{"compound": "Ni₂Y₂Te", "space_group": "P6̄m2", "system": "(112̄0) facet, t_film = 4.0 Å", "method": "HSE06 hybrid DFT", "workfunction [eV]": 3.76}
{"compound": "CaSi on Si(001), with segregated Ti", "method": "r2SCAN meta-GGA", "interface energy [J/m²]": 0.45}
{"compound": "KNpAs₂O₈", "space_group": "C2/m", "method": "r²SCAN+U", "E_f [eV/atom]": -2.06}
{"compound": "Al₂PtCo₃Ir₂", "space_group": "Pmmm", "system": "biaxially strained by -0.5% in the (001) plane", "method": "HISS", "DOS near E_F (about ±0.2 eV) [states/eV per atom]": 0.223, "spin polarization ratio near the Fermi energy [%]": -19.59, "largest single-site spin moment (m_max) [μB]": 2.188}